Simulation summary

r2SCAN + spin-orbit coupling gives C17H15NS (P21) a valence spin splitting of 0.00 meV and a conduction spin splitting of 0.00 meV.
r2SCAN + spin-orbit coupling gives ZrP2S6 (Fdd2) a valence spin splitting of 4 meV and a conduction spin splitting of 0.00 meV.
r2SCAN + spin-orbit coupling gives Ca4BiPO (I4mm) a valence spin splitting of 0.00 meV and a conduction spin splitting of 0.00 meV.
r2SCAN + spin-orbit coupling gives SrAg6F8 (R-3) a valence spin splitting of 0.00 meV, a valence spin splitting coefficient α of 0.00 eV Å, a conduction spin splitting of 0.00 meV and a conduction spin splitting coefficient α of 0.00 eV Å.
r2SCAN + spin-orbit coupling predicts that Ac2ScInO6 (P21/c) has a valence spin splitting of 0.00 meV, a valence spin splitting coefficient α of 0.00 eV Å, a conduction spin splitting of 0.00 meV and a conduction spin splitting coefficient α of 0.00 eV Å.
r2SCAN + spin-orbit coupling predicts that Sc3O4I (Cmcm) has a valence spin splitting of 0.00 meV, a valence spin splitting coefficient α of 0.00 eV Å, a conduction spin splitting of 0.00 meV and a conduction spin splitting coefficient α of 0.00 eV Å.
r2SCAN + spin-orbit coupling gives C12H16B2CaO6 (P-1) a valence spin splitting of 0.00 meV, a valence spin splitting coefficient α of 0.00 eV Å, a conduction spin splitting of 0.00 meV and a conduction spin splitting coefficient α of 0.00 eV Å.
r2SCAN + spin-orbit coupling gives CaC2O2N2 (R3c) a valence spin splitting of 0.00 meV and a conduction spin splitting of 0.00 meV.
r2SCAN + spin-orbit coupling gives KLa2CuS4 (Cmcm) a valence spin splitting of 0.00 meV, a valence spin splitting coefficient α of 0.00 eV Å, a conduction spin splitting of 0.00 meV and a conduction spin splitting coefficient α of 0.00 eV Å.
r2SCAN + spin-orbit coupling predicts that C11H15LaO10 (P-1) has a valence spin splitting of 0.00 meV, a valence spin splitting coefficient α of 0.00 eV Å, a conduction spin splitting of 0.00 meV and a conduction spin splitting coefficient α of 0.00 eV Å.
r2SCAN + spin-orbit coupling gives Cs2InSb (Amm2) a valence spin splitting of 130 meV and a conduction spin splitting of 62 meV.
r2SCAN + spin-orbit coupling gives Y(HF)(BF4)2F (P21/m) a valence spin splitting of 0.00 meV, a valence spin splitting coefficient α of 0.00 eV Å, a conduction spin splitting of 0.00 meV and a conduction spin splitting coefficient α of 0.00 eV Å.
r2SCAN + spin-orbit coupling predicts that C10H6Cu2N4 (C2/c) has a valence spin splitting of 0.00 meV, a valence spin splitting coefficient α of 0.00 eV Å, a conduction spin splitting of 0.00 meV and a conduction spin splitting coefficient α of 0.00 eV Å.
r2SCAN + spin-orbit coupling gives Ca2PdSnO6 (P21/c) a valence spin splitting of 0.00 meV, a valence spin splitting coefficient α of 0.00 eV Å, a conduction spin splitting of 0.00 meV and a conduction spin splitting coefficient α of 0.00 eV Å.
r2SCAN + spin-orbit coupling gives BaCuScTeSe2 (Cmcm) a valence spin splitting of 0.00 meV, a valence spin splitting coefficient α of 0.00 eV Å, a conduction spin splitting of 0.00 meV and a conduction spin splitting coefficient α of 0.00 eV Å.
r2SCAN + spin-orbit coupling predicts that KAl(SO4)2 (C2/m) has a valence spin splitting of 0.00 meV, a valence spin splitting coefficient α of 0.00 eV Å, a conduction spin splitting of 0.00 meV and a conduction spin splitting coefficient α of 0.00 eV Å.